Computed values

Pb2SnSiP4 [I-4]; r2SCAN; cell volume: 400.4 Å³; number of formula units Z: 2
KP2Pt2Sr [P-3m1]; r2SCAN+rVV10; cell volume (6 atoms): 136.0 Å³
Ti3Ni2 [P-3m1]; PBEsol; cell volume (5 atoms): 74.25 Å³
CaC2-type C2Lu [I4/mmm]; rev-vdW-DF2; cell volume (Z = 2): 75.78 Å³
WNb [Pm-3m]; LDA; cell volume: 32.16 Å³; number of formula units Z: 1
BaC2O4·2H2O [P21/c]; r2SCAN+rVV10; cell volume: 547.6 Å³; number of formula units Z: 4; volume per atom: 10.53 Å³
F6MgSn [R-3]; r2SCAN+rVV10; cell volume (hexagonal axes, Z = 3): 303.4 Å³
Al7NiPt2Ru4 [C2/m]; PET-OMat-S (machine-learned potential); cell volume: 377.7 Å³; number of atoms in the cell: 28; volume per atom: 13.49 Å³
C10H16O10Zn [P-1]; r2SCAN+rVV10; cell volume: 311.2 Å³; number of atoms in the cell: 37
Cu2In2STe3 [C2]; r2SCAN+rVV10; cell volume: 437.6 Å³; number of atoms in the cell: 16
PtScTm [Pnma]; r2SCAN; cell volume (Z = 4): 261.7 Å³
Gd3Si7 [Cmmm]; MACE-MPA-0 (machine-learned potential); cell volume: 383.4 Å³; number of formula units Z: 2